First-principles data

compound, space group, system, theory, "S (undoped, T = 600 K, τ⁻¹ ∝ DOS) [uV/K]"
LiGe3SbTe5, R3m, temperature: 600, scattering in proportion to the density of states in r2SCAN with spin-orbit coupling, -116